Computed values

[HSE06] tetragonal PtNi3La2Sb4 in P-4m2, no. 115: theoretical Eg^SOC = 0.00 eV
[r²SCAN] tetragonal PtFe2W in P4/mmm, no. 123: theoretical Eg^SOC = 0.00 eV
[HSE06] Sr0.35Ca0.65MoO4 in I41/a, no. 88, randomly mixed alloy: theoretical Eg^SOC = 5.00 eV, theoretical Eg bowing factor = 0.06 eV
[r2SCAN+rVV10] anti-Th3P4-type Bi3Tb4 (remark: 4f levels left out): theoretical Eg^SOC = 0.00 eV
[r²SCAN] CaY2AgAu2Al3 in Amm2: theoretical Eg^SOC = 0.00 eV
[HSE06] Ta2O4.667Se0.333 in C2/c, no. 15, randomly mixed alloy (remark: The cell didn't keep the structure that is given, since its atoms moved up to 0.9 Å from their sites, so its values are those of a distorted form): theoretical Eg^SOC = 1.94 eV
[HSE06] tetragonal Au5SiSb in P4/mmm, no. 123: theoretical Eg^SOC = 0.00 eV
[r²SCAN] hexagonal GaAuY in P-6m2, no. 187: theoretical Eg^SOC = 0.00 eV
[r2SCAN+rVV10] cubic La3PbI3 in I4132, no. 214: theoretical Eg^SOC = 0.00 eV
[r²SCAN] triclinic Ir2Ni5W2 in P-1, no. 2: theoretical Eg^SOC = 0.00 eV
[r²SCAN] SrAl2Sn2 in I4/mmm: theoretical Eg^SOC = 0.00 eV
[r²SCAN] orthorhombic GaPtRuMg in Pmmm, no. 47: theoretical Eg^SOC = 0.00 eV
[r2SCAN+rVV10] TlSe-type GaInTe2 in I4/mcm, no. 140: theoretical Eg^SOC = 0.00 eV
[r²SCAN] Ca3Pb in Pm-3m: theoretical Eg^SOC = 0.00 eV
[r²SCAN] tetragonal Mn5Ta4Sc in P4/mmm, no. 123: theoretical Eg^SOC = 0.00 eV
[r²SCAN] Sr2ZrPt7Ge3 in I-4m2: theoretical Eg^SOC = 0.00 eV
[r²SCAN] monoclinic Pt6Sr2GeAs in C2/m, no. 12: theoretical Eg^SOC = 0.00 eV
[HSE06] Mg0.75Zn0.25SiP2 in I-42d, random alloy: theoretical Eg^SOC = 2.01 eV, theoretical Eg bowing factor = -0.08 eV
[HSE06] Mn5SnO12 in C2/m: theoretical Eg^SOC = 3.02 eV
[HSE06] orthorhombic Sn2MgBa in Pnma, no. 62: theoretical Eg^SOC = 0.00 eV
[HSE06] Sc0.5Lu1.5Si2O7 in C2/m, no. 12, randomly mixed alloy: theoretical Eg^SOC = 6.51 eV, theoretical Eg bowing factor = 0.07 eV, bowing parameter b (with SOC) = 0.19 eV
[HSE06] MgTe0.889Se0.111 in F-43m, random alloy: theoretical Eg^SOC = 2.98 eV, theoretical Eg bowing factor = 1.55 eV
[r²SCAN] Ag4Bi3InS8 in R-3m: theoretical Eg^SOC = 0.00 eV
[HSE06] Sr0.75Ca0.25SiO3 in P-1, no. 2, randomly mixed alloy: theoretical Eg^SOC = 6.25 eV, theoretical Eg bowing factor = 0.25 eV
[r²SCAN] Mg2MnTaN4 in P2/m: theoretical Eg^SOC = 0.00 eV
[r²SCAN] rhombohedral SnBi6O12 in R-3, no. 148: theoretical Eg^SOC = 0.00 eV
[HSE06] CuSc0.633Al0.367O2 in P63/mmc, no. 194, randomly mixed alloy: theoretical Eg^SOC = 3.57 eV, theoretical smallest valence-to-conduction band separation at the same k-point = 3.80 eV, theoretical Eg bowing factor = 0.71 eV
[r²SCAN] tetragonal SnZn2Rh5Y2 in P4/mbm, no. 127: theoretical Eg^SOC = 0.00 eV
[HSE06] monoclinic Mo8BiLa15O48 in Cm, no. 8: theoretical Eg^SOC = 4.62 eV, crystal density = 5.48 g/cm^3, signed distance to the hull of all other phases (positive above) = 61 meV per atom
[HSE06] orthorhombic Sn3Te2S in Immm, no. 71: theoretical Eg^SOC = 0.12 eV
[r²SCAN] Remeika phase Sn13Rh4Nd3 (remark: 4f levels left out): theoretical Eg^SOC = 0.00 eV
[r²SCAN] tetragonal Th2Li2As3O in P4/nmm, no. 129: theoretical Eg^SOC = 0.00 eV